Task: estimate the DD-RSH-CAM result for CdHgZn2Se4 [P-42m] (on the lattice of CdHgZn2S4).
Answer: theoretical energy gap 2.07 eV

Q: What does the RPA on the bulk modulus (on r2SCAN's orbitals) give for BiPtRhIrO6 [P2/m]?
A: The random phase approximation (RPA) bulk modulus B is 214 GPa.